compound; symmetry; case; functional; remark; result
PuCu2Rb2S4; C2/m; -; DFT-r2SCAN; -; "nearest neighbours (Cu–S) 2.31 Å; nearest neighbours (Pu–S) 2.71 Å; nearest neighbours (Rb–S) 3.32 Å"
SnAg4Se5; I4/m; (001) facet, 10.9 Å film; DFT-HSE06; -; density of states within about 0.2 eV of the Fermi level 0.351 states/eV per atom
AuCa2As; Fm-3m; at 300 K; DFT-r2SCAN; -; "cubic forces at classical thermal displacements percent of harmonic 24; four phonon percent of heat carrying phonons scattering 14; tunnelling percent of conductivity 13"
monoclinic As2Se3; P21/c; electrons; r2SCAN + SOC; -; "Seebeck coefficient at 300 K (doping 1e+18 per cm³) -617 μV/K; Seebeck coefficient at 300 K (doping 1e+19 per cm³) -419 μV/K; Seebeck coefficient at 300 K (doping 1e+20 per cm³) -226 μV/K; Seebeck coefficient at 300 K (doping 1e+21 per cm³) -61 μV/K"
Sn2Al2Se5; C2/m; -; r2SCAN+rVV10; -; "energy above hull 134 meV/atom; cohesive energy 3.74 eV/atom; density 4.35 g/cm³; formation energy with spin-orbit coupling -0.630 eV/atom"
NbZrO4F; P222_1; -; DFT-r2SCAN; -; bulk modulus 153 GPa
Th2CN4; I4/mmm; -; DFT-r2SCAN; -; calculated least direct gap with spin-orbit coupling 1.65 eV
BiSiTe3; P-31m; -; r2SCAN + SOC; The undoped crystal's own electrons and holes change the coefficient by 10 μV/K or more up to 10¹⁹ per cm³ at 600 K and up to 10¹⁹ at 900 K, and the second set's often at heavier doping and lower temperature too. Those values, of which some even have their sign reversed, hang on the gap, and on giving electrons and holes the same relaxation time. r2SCAN usually makes a gap too narrow. HSE06 gives these bands a gap of 0.34 eV; "undoped conductivity over relaxation time (300 K) 0.0058 ×10¹⁸ per Ω m s; undoped conductivity over relaxation time (600 K) 0.20 ×10¹⁸ per Ω m s; undoped conductivity over relaxation time (900 K) 0.85 ×10¹⁸ per Ω m s"
Fr2B2S5; Cmcm; -; r2SCAN+rVV10; -; "energy above hull 30 meV/atom; density 3.75 g/cm³; formation energy with spin-orbit coupling -0.895 eV/atom"
Co3MnNbSi; R3m; -; DFT-r2SCAN; -; mean energy of a set of vacancies 2.01 eV
Pt2Sc2GeSi3; Cm; -; DFT-r2SCAN; -; "absorption of a small sphere in water (400 to 700 nm) 12 μm²/μm³; absorption of a small sphere in water (700 to 1350 nm) 4.0 μm²/μm³"
ZnMg2; I4/mcm; -; DFT-r2SCAN; -; volume 19 Å³ per atom
Zr2NaSbTe2; R-3m; -; MACE-MPA-0 (machine-learned potential); -; "shear modulus (Hill average) 18.68 GPa; Young's modulus (Hill average) 48.69 GPa; elastic constant C11 62.98 GPa; elastic constant C12 30.38 GPa; elastic constant C13 30.69 GPa; elastic constant C33 62.19 GPa"
Zn2HgS3; Fdd2; S-on-Zn antisite (S_Zn), site 8a at 0 0 1.0, in the growth that favours it most; r2SCAN with HSE06 band edges; -; formation energy with Fermi level in mid gap 2.02 eV
Rb2CuO2Cl4; I4/mmm; -; r2SCAN+rVV10; -; "electron density of states mass 4.3 m_e; effective density of conduction states at 300 K 2.2e+20 per cm³; distance to the next conduction band of its spin 0.52 eV; hole mass 8.4 m_e"
Sr2SiO4 (distrontium silicate); I4/mmm; -; PET-OMat-S (machine-learned potential); -; volume 12 Å³ per atom